Calculated properties

## ordered Zr0.5Ti0.5Ni3 [R-3m, no. 166]
r2SCAN results
unit cell volume (hexagonal axes): 581.3 Å³
number of atoms in the cell: 48

## TiY2BaO6 [Cmc21, no. 36]
r2SCAN results
unit cell volume: 625.2 Å³
number of formula units Z: 4

## Ruddlesden-Popper ZrBa2O4
LAK results
unit cell volume (14 atoms): 243.7 Å³

## NiIrGe2 [Pmn21, no. 31]
PBE results
unit cell volume: 120.2 Å³
number of formula units Z: 2

## In5Au3Ni3Pd [P3m1, no. 156]
PET-OMat-S (machine-learned potential) results
unit cell volume: 236.0 Å³
number of formula units Z: 1

## Pt4Co [I4/mmm, no. 139]
EAM (force field) results
unit cell volume: 141.8 Å³
number of formula units Z: 2

## cinnabar-type HgSe
r2SCAN+rVV10 results
unit cell volume (6 atoms): 156.7 Å³

## Bi2CaSrO6 [R3, no. 146]
PBEsol results
unit cell volume (hexagonal axes): 459.3 Å³
number of formula units Z: 3

## Ga5IrTa [P4/mmm, no. 123]
PBEsol results
unit cell volume: 113.3 Å³
number of atoms in the cell: 7
volume per atom: 16.19 Å³

## Be2EuRb2F8 [R-3m, no. 166]
PBE+U results
unit cell volume (hexagonal axes): 589.7 Å³
number of formula units Z: 3
volume per atom: 15.12 Å³

## AgCu11Al4 [P-4m2]
PBE results
unit cell volume: 208.0 Å³
number of atoms in the cell: 16

## Lu4Li2Na4O9 [P21/m, no. 11]
HSE06 results
unit cell volume (38 atoms): 498.2 Å³

## NiSiF6 [P4/mmm, no. 123]
rev-vdW-DF2 results
unit cell volume (8 atoms): 117.5 Å³
volume per atom: 14.69 Å³

## AlVIr2 [Fm-3m, no. 225]
r2SCAN results
unit cell volume: 223.9 Å³
number of formula units Z: 4
volume per atom: 14.00 Å³

## Y3RuAl3Si2 [P-62m]
r2SCAN results
unit cell volume: 174.9 Å³
number of formula units Z: 1

## CdIn2MgCl6 [R3, no. 146]
PBEsol results
unit cell volume (hexagonal axes): 757.3 Å³
number of formula units Z: 3
volume per atom: 25.24 Å³